Computed values

According to WC, NaAgLiSb [P63mc] (+1% biaxial strain in the (0001) plane) has an energy relative to the unstrained cell of 1.254 meV/atom and a mean in-plane stress, positive in tension of 0.899 GPa.

According to PET-MAD-S 1.6 (machine-learned potential), YPd6Sb [P4/mmm, tetragonal] (+2.4% uniaxial strain along [001], other dimensions held) has an energy relative to the unstrained cell of 5.573 meV/atom and a uniaxial stress, positive in tension of 4.374 GPa.

At the HSE06 level, dihafnium sulfide (Hf2S) [P63/mmc, hexagonal] (-1.2% biaxial strain in the (10-10) plane) shows an energy relative to the unstrained cell of 5.216 meV/atom and a mean in-plane stress, positive in tension of -3.546 GPa.

According to GGA-PBEsol, Al2B4N3P3 [C222, orthorhombic] (-1.5% uniaxial strain along [100]) has an energy relative to the unstrained cell of 2.474 meV/atom and a uniaxial stress, positive in tension of -5.076 GPa.

According to r²SCAN, monoclinic tungsten(VI) oxide [P21/c, monoclinic] (-2% uniaxial strain along [100]) has an energy relative to the unstrained cell of -0.283 meV/atom and a uniaxial stress, positive in tension of -0.920 GPa.

According to GGA-PBEsol, La3AuS6 [P-1, triclinic] (-3.6% biaxial strain in the (001) plane, other dimensions held) has an energy relative to the unstrained cell of 35.39 meV/atom and a mean in-plane stress, positive in tension of -6.898 GPa.

At the Tersoff (force field) level, Ge7Si [P-4m2, tetragonal] (-2.4% biaxial strain in the (001) plane, other dimensions held) shows an energy relative to the unstrained cell of 15.83 meV/atom and a mean in-plane stress, positive in tension of -4.998 GPa.

At the PET-MAD-S 1.6 (machine-learned potential) level, Ba6Bi3N2 [I4/mmm, tetragonal] (-2% uniaxial strain along [110]) shows an energy relative to the unstrained cell of 2.445 meV/atom and a uniaxial stress, positive in tension of -1.051 GPa.

At the rVV10 level, TiTeSe2S2 [P-1, triclinic] (+1.2% biaxial strain in the (100) plane) shows an energy relative to the unstrained cell of 1.694 meV/atom and a mean in-plane stress, positive in tension of 0.915 GPa.

According to r²SCAN+rVV10, TaAsO5 [P4/nmm, tetragonal] (-3.6% uniaxial strain along [110]) has an energy relative to the unstrained cell of 8.111 meV/atom and a uniaxial stress, positive in tension of -5.561 GPa.

At the AM05 level, CuZn2GaTe4 [I-42m] (-1.6% biaxial strain in the (100) plane) shows an energy relative to the unstrained cell of 3.257 meV/atom and a mean in-plane stress, positive in tension of -1.188 GPa.

According to r²SCAN+rVV10, orthorhombic lead monoxide (-1% biaxial strain in the (100) plane) has an energy relative to the unstrained cell of 1.343 meV/atom and a mean in-plane stress, positive in tension of -1.140 GPa.

At the r²SCAN level, La3CuSnSe7 [P63] (+2% biaxial strain in the (0001) plane) shows an energy relative to the unstrained cell of 4.945 meV/atom and a mean in-plane stress, positive in tension of 1.528 GPa.

At the Stillinger-Weber (force field) level, Cd2HgZnSe3S [Pmm2] (-1.2% biaxial strain in the (001) plane) shows an energy relative to the unstrained cell of 2.172 meV/atom and a mean in-plane stress, positive in tension of -1.149 GPa.

According to PET-MAD-S 1.6+D3(BJ) (machine-learned potential), MgHg6Te7 [R3m, rhombohedral] (+0.8% uniaxial strain along [0001]) has an energy relative to the unstrained cell of 0.395 meV/atom and a uniaxial stress, positive in tension of 0.407 GPa.

According to HSE06, La3Ni2S6 [I4/mmm, tetragonal] (+2.4% biaxial strain in the (001) plane, other dimensions held) has an energy relative to the unstrained cell of 15.73 meV/atom and a mean in-plane stress, positive in tension of 4.527 GPa.

At the PET-OMat-S (machine-learned potential) level, AlMo5 [Cmmm, orthorhombic] (+1.5% biaxial strain in the (010) plane, other dimensions held) shows an energy relative to the unstrained cell of 9.999 meV/atom and a mean in-plane stress, positive in tension of 6.621 GPa.

According to MACE-MPA-0 (machine-learned potential), mercury(II) molybdate (HgMoO4) [C2/c, monoclinic] (-1.2% biaxial strain in the (100) plane) has an energy relative to the unstrained cell of 0.891 meV/atom and a mean in-plane stress, positive in tension of -0.813 GPa.

According to AM05, Hg4Se3S [Amm2, orthorhombic] (-4.5% uniaxial strain along [010]) has an energy relative to the unstrained cell of 6.212 meV/atom and a uniaxial stress, positive in tension of -1.506 GPa.

According to r²SCAN, YRuIr [Imma] (-2.4% biaxial strain in the (001) plane) has an energy relative to the unstrained cell of 14.19 meV/atom and a mean in-plane stress, positive in tension of -5.384 GPa.

According to PET-MAD-S 1.6+D3(BJ) (machine-learned potential), SbS2 [C2/m] (+0.5% biaxial strain in the (001) plane) has an energy relative to the unstrained cell of 0.310 meV/atom and a mean in-plane stress, positive in tension of 0.427 GPa.

According to GGA-PBEsol, Ga2AlNP2 [P3m1, trigonal] (+1% biaxial strain in the (0001) plane) has an energy relative to the unstrained cell of 2.080 meV/atom and a mean in-plane stress, positive in tension of 1.950 GPa.

At the SevenNet-l3i5 (machine-learned potential) level, Al2BP3 [P3m1] (-0.5% biaxial strain in the (0001) plane) shows an energy relative to the unstrained cell of 0.397 meV/atom and a mean in-plane stress, positive in tension of -0.739 GPa.

At the PET-MAD-S 1.6 (machine-learned potential) level, rhombohedral potassium niobium oxide [R3m, rhombohedral] (+3% uniaxial strain along [11-20]) shows an energy relative to the unstrained cell of 3.065 meV/atom and a uniaxial stress, positive in tension of 3.112 GPa.

According to r²SCAN, Cs2CaCd2S4 [C2/m] (-1.2% uniaxial strain along [100]) has an energy relative to the unstrained cell of 0.555 meV/atom and a uniaxial stress, positive in tension of -0.510 GPa.

At the r²SCAN level, ZrGeO4 [Cmmm] (+1.6% biaxial strain in the (010) plane) shows an energy relative to the unstrained cell of 10.97 meV/atom and a mean in-plane stress, positive in tension of 10.01 GPa.

At the LDA level, MgBi2Te4 [R-3m, rhombohedral] (+2.4% shear strain between [0001] and [1-100]) shows an energy relative to the unstrained cell of 1.677 meV/atom and a shear stress of 0.728 GPa.

According to SCAN, aluminum nitride (AlN) [P42/mnm, tetragonal] (+3% uniaxial strain along [110]) has an energy relative to the unstrained cell of 9.480 meV/atom and a uniaxial stress, positive in tension of 9.570 GPa.

At the CHGNet 0.3.0 (machine-learned potential) level, Ag3AlGa2O6 [C2/m, monoclinic] (+1% uniaxial strain along [001]) shows an energy relative to the unstrained cell of 0.496 meV/atom and a uniaxial stress, positive in tension of 1.327 GPa.

At the PET-OMat-S (machine-learned potential) level, PbCdSn2Te4 [P2/m, monoclinic] (-0.8% uniaxial strain along [001]) shows an energy relative to the unstrained cell of 0.237 meV/atom and a uniaxial stress, positive in tension of -0.295 GPa.

At the Tersoff (force field) level, CSi5 [R32, rhombohedral] (+1% biaxial strain in the (0001) plane) shows an energy relative to the unstrained cell of 2.889 meV/atom and a mean in-plane stress, positive in tension of 2.885 GPa.

According to r²SCAN, CaPd4O8 [R-3m, rhombohedral] (+1.5% biaxial strain in the (0001) plane) has an energy relative to the unstrained cell of 4.849 meV/atom and a mean in-plane stress, positive in tension of 3.499 GPa.